First-principles data

NbHfN (P4/nmm) was studied in r2SCAN meta-GGA, where its formation enthalpy equals -1.24 eV per atom.
Within r2SCAN+rVV10, AlBe2F7 (P6_3/m) is found to have a formation enthalpy of -3.66 eV per atom.
Within r2SCAN+rVV10, Hg2HfCl6 (C2/m) is found to have a formation enthalpy of -1.50 eV per atom.
Within r2SCAN meta-GGA, CdUO4 (Cmmm) is found to have a formation enthalpy of -2.66 eV per atom.
Within r2SCAN+rVV10, VCrLiCl6 (R3) is found to have a formation enthalpy of -1.78 eV per atom.
PbSc3Se4 (Pm-3m) was studied in vdW-DF-cx (remark: doubtful: it includes the strain energy of another functional's geometry), where its formation enthalpy equals -1.27 eV per atom.
SnZrLa (I4/mmm) was studied in r2SCAN meta-GGA, where its formation enthalpy equals -0.67 eV per atom.
Within r2SCAN+rVV10, NbAgK2O4 (Amm2) is found to have a formation enthalpy of -2.10 eV per atom.
ordered ScGa0.5Al0.5O3 (P-6m2) was studied in r2SCAN+rVV10, where its formation enthalpy equals -3.32 eV per atom.
MoTiN (I4_1md) was studied in MACE-MPA-0 (machine-learned potential), where its formation enthalpy equals -0.88 eV per atom.
In2CuAg (P3m1) was studied in r2SCAN+SOC (remark: doubtful: it includes the strain energy of another functional's geometry), where its formation enthalpy equals 0.15 eV per atom.
IrTeI (P3m1) was studied in r2SCAN+rVV10, where its formation enthalpy equals -0.20 eV per atom.